DFT results

Formula, Symmetry, System, Theory, Remark, Result
Al5 Co1 Ir1 Ta1, P1, -, PBEsol, -, E_f -0.37 eV atom⁻¹
Co1 Ni1 Rh1 Ta1, Pmmm, -, r2SCAN, -, Bader volume averaged over Ta sites 12.4 Å³; Bader volume averaged over Co sites 11.6 Å³; Bader volume averaged over Ni sites 11.7 Å³; Bader volume averaged over Rh sites 15.7 Å³
InGa2Sb3, Cc, -, r²SCAN+rVV10, -, vib. free energy (50 K) 24 meV per atom; vib. free energy (100 K) 18 meV per atom; vib. free energy (200 K) -6 meV per atom; vib. free energy (298 K) -43 meV per atom; vib. free energy (600 K) -197 meV per atom; vib. free energy (1000 K) -461 meV per atom
TiTa4S10, R3m, -, r²SCAN+rVV10, -, Ta-projected spin moment magnitude from a calculation with spin-orbit coupling 0.20 μB; net spin magnetic moment including spin–orbit interaction 1.79 μB per formula unit
Ba3Nb2O8(0001) covered by SnF3(111), -, -, r²SCAN+rVV10, -, work of separation 1.30 J m⁻²; minimum interfacial distance 2.14 Å; potential step due to the interface dipole 2.73 eV
Cs2LiLuCl6, Fm-3m, -, r²SCAN+rVV10, -, conduction-band density-of-states effective mass 3.0 m₀; effective density of states at the conduction band edge at 300 K 1.3e+20 cm^-3; energy separation to the next conduction band 0.00 eV; hole effective mass mp* 2.1 m₀; effective hole mass for density of states calculations 8.1 m₀; valence band effective density of states Nv at 300 K 5.7e+20 cm^-3
Ca1 Ni6 Si4, P-6m2, -, r2SCAN, -, Ca-3d N(EF) per eV per Ca atom 0.39; Ni-3d N(EF) per eV per Ni atom 0.45; Si-3p N(EF) per eV per Si atom 0.31
Li1 Nb1 O2, R3m, "point defect S_O, 3a position (0, 0, 0.42), optimal growth conditions for forming this defect", r²SCAN with HSE06 band edges, further charges may be stable, formation energy at the VBM for charge state 0 1.61 eV